Co1 Dy1 Si1 (space group #62)
functional: DFT-r2SCAN
shear modulus of elasticity: 62.0 GPa
elastic modulus: 153 GPa
Poisson ratio: 0.23
mass density: 8.37 g/cm3
bulk modulus B: 91.6 GPa
universal elastic anisotropy (AU): 1.5

NiRh4 (space group I4/m)
functional: DFT-r2SCAN
shear modulus of elasticity: 134 GPa
elastic modulus: 343 GPa
Poisson ratio: 0.28
mass density: 11.8 g/cm3
bulk modulus B: 259 GPa
universal elastic anisotropy (AU): 0.40

cubic inverse perovskite Ba₃SbN
functional: DFT-r2SCAN
shear modulus of elasticity: 29 GPa
elastic modulus: 71 GPa

Al1 Mo4 S8 (space group #160)
functional: DFT-r2SCAN
shear modulus of elasticity: 54.7 GPa
elastic modulus: 138 GPa
Poisson ratio: 0.27
mass density: 4.73 g/cm3
bulk modulus B: 98.3 GPa
universal elastic anisotropy (AU): 0.10

Ge1 Mg2 N4 Sn1 (space group #7)
functional: DFT-r2SCAN
shear modulus of elasticity: 78 GPa
elastic modulus: 198 GPa

Cl1 Ga1 S1 (space group #156)
functional: r2SCAN+rVV10
shear modulus of elasticity: 16 GPa
elastic modulus: 41 GPa

NbMn4Al (space group F-43m)
functional: DFT-r2SCAN
shear modulus of elasticity: 83.7 GPa
elastic modulus: 202 GPa
Poisson ratio: 0.21
mass density: 6.99 g/cm3
bulk modulus B: 115 GPa
universal elastic anisotropy (AU): 0.07

Dy1 Mn2 (space group #63)
functional: DFT-r2SCAN
shear modulus of elasticity: 41.7 GPa
elastic modulus: 99.7 GPa
Poisson ratio: 0.20
mass density: 7.77 g/cm3
bulk modulus B: 54.5 GPa
universal elastic anisotropy (AU): 0.09
experiment: Dy1 Mn2 (C15, Fd-3m): bulk modulus 63.2 GPa

Ti2Ni2Ir2ZnAl (space group P-4m2)
functional: DFT-r2SCAN
shear modulus of elasticity: 73.0 GPa
elastic modulus: 196 GPa
Poisson ratio: 0.34
mass density: 10.7 g/cm3
bulk modulus B: 210 GPa
universal elastic anisotropy (AU): 2.5

Nb1 Se2 Ta3 (space group #99)
functional: r2SCAN+rVV10
shear modulus of elasticity: 51.4 GPa
elastic modulus: 128 GPa
Poisson ratio: 0.25
mass density: 11.7 g/cm3
bulk modulus B: 65.4 GPa
universal elastic anisotropy (AU): 2.7

Ac1 Cs1 O2 (space group #129)
functional: r2SCAN+rVV10
shear modulus of elasticity: 13 GPa
elastic modulus: 35 GPa

O4 Se1 Tl2 (space group #62)
functional: DFT-r2SCAN
shear modulus of elasticity: 7.3 GPa
elastic modulus: 19.9 GPa
Poisson ratio: 0.36
mass density: 6.92 g/cm3
bulk modulus B: 23.5 GPa
universal elastic anisotropy (AU): 0.57
experiment: density 6.875 g/cm³ (orthorhombic, 298 K)

As2 Sb1 Sr3 (space group #189)
functional: r2SCAN+rVV10
shear modulus of elasticity: 24 GPa
elastic modulus: 59 GPa

F4 Ir1 (space group #43)
functional: DFT-r2SCAN
shear modulus of elasticity: 18.6 GPa
elastic modulus: 48.6 GPa
Poisson ratio: 0.31
mass density: 6.96 g/cm3
bulk modulus B: 33.4 GPa
universal elastic anisotropy (AU): 2.3

Bi1 Se2 Ti1 (space group #15)
functional: DFT-r2SCAN
shear modulus of elasticity: 17.8 GPa
elastic modulus: 48.3 GPa
Poisson ratio: 0.36
mass density: 6.92 g/cm3
bulk modulus B: 54.9 GPa
universal elastic anisotropy (AU): 5.7

Ba1 Ir2 O6 (space group #146)
functional: DFT-r2SCAN
shear modulus of elasticity: 45.2 GPa
elastic modulus: 116 GPa
Poisson ratio: 0.28
mass density: 7.37 g/cm3
bulk modulus B: 89.7 GPa
universal elastic anisotropy (AU): 0.38